crystal & space group & system & functional & remark & result & lab value \\
\hline
BaAuSF & Cmme & N on S's site & r2SCAN with HSE06 band edges & - & N$_{unpaired}$ (q = 0) 1; N$_{unpaired}$ (q = -1) 0.00 & - \\
BiSrF$_{5}$ & Immm, no. 71 & - & HSE06 & - & formation energy per atom -3.07 eV/atom & - \\
HgMnGa4S8 & P-4 & - & HSE06 & - & calculated E$_{g}$^dir 2.94 eV; calculated E$_{g}$ (with SOC) 2.94 eV & - \\
Ti6C3O2 & C2/m & - & r²SCAN & - & hyperbolic spectral bandwidth Δ(ħω) 0.00 eV; interband ε$_{2}$ averaged over 800–2500 nm 45 & - \\
SnAu$_{2}$Pd$_{9}$ & P4/mmm, no. 123 & - & r²SCAN & - & Pd 4d electron count per atom (filled states) 9.3; centroid of the occupied Pd 4d PDOS (E$_{F}$ = 0) -2.41 eV; Au 5d electron count per atom (filled states) 9.7; centroid of the occupied Au 5d PDOS (E$_{F}$ = 0) -4.03 eV; Sn 5s electron count per atom (filled states) 1.3; centroid of the occupied Sn 5s PDOS (E$_{F}$ = 0) -8.12 eV & - \\
NbVCrMn & F-43m & - & r²SCAN & - & mean net atomic charge of Nb from Bader analysis 0.43 e; mean net atomic charge of V from Bader analysis 0.64 e; mean net atomic charge of Cr from Bader analysis -0.30 e; mean net atomic charge of Mn from Bader analysis -0.77 e & - \\
silica (SiO$_{2}$) & P6$_{3}$22, no. 182 & [11$\bar{2}$0]–[1$\bar{1}$00] shear strain: +3.38% & LDA & doubtful: the cells may differ in a second way, such as a distortion that only some of them made, so their differences needn't come from the stated change & mean clamped-ion dielectric constant 2.179 & unstrained SiO2 (α-quartz, P3121): electronic permittivity 2.4 \\
Hf$_{5}$Te$_{4}$ & I4/m, no. 87 & - & r²SCAN & - & magnetization M 0.00 Bohr magnetons per atom & - \\
AgPSe$_{2}$ & P2$_{1}$2$_{1}$2$_{1}$, no. 19 & - & HSE06 & - & calculated E$_{g}$^dir 2.25 eV; calculated E$_{g}$ (with SOC) 1.87 eV & - \\
HgAg$_{2}$SiSe$_{4}$ & I$\bar{4}$2m, no. 121 & (103) surface plane, top layer Ag, then Se, from the bulk band edges & HSE06 & - & VBM depth below vacuum 5.90 eV & - \\
amorphous Al$_{0.83}$Hf$_{0.17}$O$_{0.744}$N$_{0.561}$ & - & - & r2SCAN with HSE06's shift & a learned potential made the glass & calculated Tauc gap energy E$_{T}$ 4.42 eV; optical constant n at 633 nm 1.969 & - \\
ZnPt$_{5}$Fe$_{2}$ & I4/mmm, no. 139 & without spin polarization & HSE06 & doubtful: it includes the strain energy of another functional's geometry & total energy with respect to the ferromagnetically initialised solution 2674 meV per Fe atom & - \\
Ni$_{3}$SrP$_{3}$ & Pm$\bar{3}$n, no. 223 & - & r²SCAN & - & mean net atomic charge of Sr from Bader analysis 1.50 e; mean net atomic charge of Ni from Bader analysis 0.00 e; mean net atomic charge of P from Bader analysis -0.50 e & - \\
MoV$_{6}$Si & Pm$\bar{3}$, no. 200 & - & r²SCAN & metallic, and in good metals electrons carry most of the heat & Pugh's ratio B/G 2.76; longitudinal wave velocity 6.77 km/s; speed of sound (transverse waves) 3.35 km/s; average speed of sound 3.76 km/s; θ$_{Debye}$ 471 K; minimum lattice thermal conductivity 1.3 W/m-K & - \\
PbKGeBr$_{5}$ & C2/c, no. 15 & - & r2SCAN+rVV10 & - & formation energy per atom -1.06 eV/atom & - \\
double perovskite ReCoCa$_{2}$O$_{6}$ & - & - & r2SCAN+U & - & mean net atomic charge of Ca from Bader analysis 1.61 e; mean net atomic charge of Co from Bader analysis 1.43 e; mean net atomic charge of Re from Bader analysis 2.81 e; mean net atomic charge of O from Bader analysis -1.24 e & - \\
Mg2ScO2(PO4) & C2/c & - & r2SCAN + SOC & - & valence-band spin splitting 0.00 meV; coefficient α of the SOC-induced valence-band spin splitting 0.00 eV Å; conduction-electron spin splitting 0.00 meV; conduction band spin splitting parameter α$_{c}$ 0.00 eV Å & - \\
titanium disulfide (TiS$_{2}$) & P4$_{2}$/mnm, no. 136 & - & HISS & - & lowest q = 0 optical phonon frequency ν$_{opt}$ (minus sign if imaginary) 48.72 cm-1 & - \\
Sr$_{6}$N$_{3}$BrF$_{2}$ & P$\bar{3}$m1, no. 164 & - & r²SCAN & - & m* of holes parallel to the (001) plane 6.9 m0 & - \\
K2As2Se3S & P1 & - & r2SCAN+rVV10 shifted to the HSE06 gap & - & calculated onset energy in excess of the band gap E$_{g}$ 0.25 eV; optical absorption edge at 10 μm⁻¹ (direct transitions only) 2.72 eV; direct contribution to the absorption coefficient at 589 nm 0.00 per μm; ideal solar cell efficiency for a 0.5 μm thick absorber with direct absorption only 13.1 % & - \\
Sr2Mg2Zn2Si3Ge & C2 & - & PBEsol & - & lowest q = 0 optical phonon frequency ν$_{opt}$ (minus sign if imaginary) 80.01 cm-1 & - \\
KGeIO6 & P312 & - & r²SCAN & - & d$_{NN}$(I–O) 1.89 Å; d$_{NN}$(Ge–O) 1.90 Å; d$_{NN}$(K–O) 2.74 Å & - \\
BiBaBS$_{4}$ & C2/m, no. 12 & - & r²SCAN & - & mean nearest-neighbour (NN) distance of barium for a coordination number of 9 3.345 Å & - \\
indium phosphide (InP) & - & N replacing P (NP), in the growth regime where the defect forms most readily & r2SCAN+rVV10 with HSE06 band edges & - & formation energy with the Fermi level at midgap 1.53 eV & - \\